First-principles data

Q: What does hybrid DFT (HSE06) give for Ba5Ir2O10 (space group C2221)?
A: The max. abs. magnetic moment per Ir atom (within atomic spheres) is 0.70 μ_B and the max. abs. magnetic moment per O atom (within atomic spheres) is 0.21 μ_B.

Task: estimate the hybrid DFT (HSE06) result for KAgScCl6 (space group C2).
Answer: max. abs. magnetic moment per Ag atom (within atomic spheres) 0.43 μ_B and max. abs. magnetic moment per Cl atom (within atomic spheres) 0.13 μ_B

Q: What does hybrid DFT (HSE06) give for Br7Mn2Na2 (space group C2/m)?
A: The max. abs. magnetic moment per Mn atom (within atomic spheres) is 4.24 μ_B and the max. abs. magnetic moment per Br atom (within atomic spheres) is 0.13 μ_B.

Q: What does hybrid DFT (HSE06) give for Cl4In2Mn (space group Pbam)?
A: The max. abs. magnetic moment per Mn atom (within atomic spheres) is 4.48 μ_B.

Q: What does hybrid DFT (HSE06) give for KLaO3Rh (space group C2/m)?
A: The max. abs. magnetic moment per Rh atom (within atomic spheres) is 0.59 μ_B and the max. abs. magnetic moment per O atom (within atomic spheres) is 0.27 μ_B.

Q: What does hybrid DFT (HSE06) give for K2MoBrCl6 (space group P1)?
A: The max. abs. magnetic moment per Mo atom (within atomic spheres) is 1.29 μ_B, the max. abs. magnetic moment per Br atom (within atomic spheres) is 0.51 μ_B and the max. abs. magnetic moment per Cl atom (within atomic spheres) is 0.19 μ_B.

Q: What does hybrid DFT (HSE06) give for Br6CeNaRb2 (space group P21/c)?
A: The max. abs. magnetic moment per Ce atom (within atomic spheres) is 0.99 μ_B.

Q: What does hybrid DFT (HSE06) give for Ba5I4Pd (space group C2/m)?
A: The max. abs. magnetic moment per Ba atom (within atomic spheres) is 0.17 μ_B.

Task: estimate the hybrid DFT (HSE06) result for F8KMoSn2 (space group P-1).
Answer: max. abs. magnetic moment per Mo atom (within atomic spheres) 1.75 μ_B

Q: What does hybrid DFT (HSE06) give for Ga2CrSbO8 (space group Cmmm)?
A: The max. abs. magnetic moment per Cr atom (within atomic spheres) is 1.08 μ_B and the max. abs. magnetic moment per O atom (within atomic spheres) is 0.12 μ_B.

Task: estimate the hybrid DFT (HSE06) result for Rb2TlVOF5 (space group I4mm).
Answer: max. abs. magnetic moment per V atom (within atomic spheres) 0.74 μ_B

Q: What does hybrid DFT (HSE06) give for F6FeLiRb2 (space group Fm-3m)?
A: The max. abs. magnetic moment per Fe atom (within atomic spheres) is 4.13 μ_B.